formula  space group  functional  result
Sr2Ir2GaGe  P4mm  PET-OMAD-S (machine-learned potential)  formation energy -0.6 eV/atom
In2Ni9Ti  P4/mmm, No. 123  r²SCAN+SOC  spin magnetisation 0.13 T